Computed values

Mg₆Pt₂Au (No. 71) by r²SCAN → formation enthalpy -0.59 eV atom⁻¹